Computed values

| crystal | space group | system | method | result | experiment |
|---|---|---|---|---|---|
| AlAsInP | Pmm2 | -1.5% isotropic strain within the (001) plane | DFT (PBEsol) | volume 23.7 Å³/atom | - |
| InSn₂Y | P4/mmm | - | DFT (r2SCAN) | density 7.19 g/cm³; energy above competing phases 36 meV/atom; cohesive energy 3.72 eV/atom; states at Fermi level 0.42 per eV per atom | - |
| zinc-blende ZnS | F-43m | - | GW (G0W0 from PBEsol) | calculated band gap 3.37 eV | band gap 3.66 eV (β) |
| NVZr | P4/nmm | - | DFT (PBEsol) | resistivity times mean free path, ρλ (in the basal plane) 12.05 10⁻¹⁶ Ω m²; resistivity times mean free path, ρλ (along c) 10.48 10⁻¹⁶ Ω m²; Poisson's ratio (Hill average) 0.249; longitudinal speed of sound in a polycrystal 7.796 km/s; transverse speed of sound in a polycrystal 4.504 km/s; elastic Debye temperature 641.6 K | - |
| Ac₂MnNiO₆ | R3̄ | transition: Curie | r2SCAN+U fit to orders | Curie-Weiss temperature by the fit to orders 438 K; magnon bandwidth by the fit to orders 245 meV; spin-wave stiffness by the fit to orders 191 meV Å² | - |
| F₃I | Pnma | - | diffusion Monte Carlo on cohesion (with LDA's fixed nodes, against r2SCAN+rVV10) | correction by diffusion Monte Carlo to the cohesive energy -0.21 eV per atom | - |
| B₇Co₄Ta₇Te₂ | Cm | - | r2SCAN+rVV10 | energy of formation -0.51 eV/atom | - |
| Li₅O₄Y | C2/m | - | r2SCANh | volume 9.6 Å³/atom | - |